Formula & Symmetry & Method & Result \\
\hline
FeZr₂S₄ & Cm, monoclinic & DFT (r2SCAN) & elastic constant (C11) 99.4 GPa; elastic constant (C12) 41.7 GPa; elastic constant (C13) 50.7 GPa; elastic constant (C22) 160 GPa; elastic constant (C23) 31.4 GPa; elastic constant (C33) 129 GPa \\
Sc3Co2Zn & P4/mmm & DFT (r2SCAN) & elastic constant (C11) 169 GPa; elastic constant (C12) 51.4 GPa; elastic constant (C13) 58.0 GPa; elastic constant (C33) 149 GPa; elastic constant (C44) 63.6 GPa; elastic constant (C66) 61.1 GPa \\
skutterudite SrPt₄Ge₁₂ & - & DFT (r2SCAN) & elastic constant (C11) 159 GPa; elastic constant (C12) 87.2 GPa; elastic constant (C44) 8.5 GPa \\
Tb₂ReB₆ & Pbam, orthorhombic & DFT (r2SCAN) & elastic constant (C11) 470 GPa; elastic constant (C12) 66.6 GPa; elastic constant (C13) 111 GPa; elastic constant (C22) 468 GPa; elastic constant (C23) 106 GPa; elastic constant (C33) 415 GPa \\